Simulation summary

MgIn2SnO6 (space group P-6m2) | MACE-MPA-0 (machine-learned potential) | unit cell volume (10 atoms) 131.5 Å³
MgCdTe2 (space group R3m) | GGA-PBE | unit cell volume (hexagonal axes) 424.1 Å³ | number of formula units Z 3 | volume per atom 35.34 Å³